First-principles data

crystal; space group; theory; C_v(50 K) [J/(mol K)]; C_v(100 K) [J/(mol K)]; C_v(200 K) [J/(mol K)]; C_v(298 K) [J/(mol K)]; C_v(600 K) [J/(mol K)]; C_v(1000 K) [J/(mol K)]; measured
SrMg2Au; Cmcm; r2SCAN meta-GGA; 40.8; 72.0; 90.8; 95.6; 98.8; 99.2; -
Ag6(AsF6)F6; R-3; r2SCAN meta-GGA; 167; 272; 376; 418; 458; 467; -
BaYAgO3; P21/m; r2SCAN meta-GGA; 39.0; 72.0; 112.2; 129.0; 144.0; 147.6; -
Nd2HfS5; Pnma; r2SCAN meta-GGA; 47.2; 110.4; 166.4; 183.2; 195.2; 197.6; -
Zr2TlC; P63/mmc; r2SCAN meta-GGA; 25.6; 51.2; 75.2; 85.6; 95.6; 98.0; -
BaYAgSe2S; Cmcm; r2SCAN+rVV10; 61.2; 109.2; 136.8; 143.4; 148.2; 148.8; -
AlCl3; C2/m; r2SCAN+rVV10; 18.0; 46.8; 77.6; 88.4; 96.8; 98.8; heat capacity = 91.84 J/(mol K) (298 K)
CaZnZr2N4; Cmcm; r2SCAN meta-GGA; 24.8; 68.0; 128.0; 157.6; 186.4; 194.4; -
ZnBeTe2; I-42d; r2SCAN+rVV10; 32.8; 58.8; 80.8; 89.6; 96.8; 98.8; -
BiGa2RuO8; Cmmm; r2SCAN meta-GGA; 28; 84; 174; 224; 276; 290; -
LaGaTe2; P21/m; r2SCAN+rVV10; 54.4; 83.2; 95.2; 97.6; 99.2; 99.6; -
CuCd2GaS4; Cm; r2SCAN meta-GGA; 63.2; 115.2; 166.4; 183.2; 195.2; 197.6; -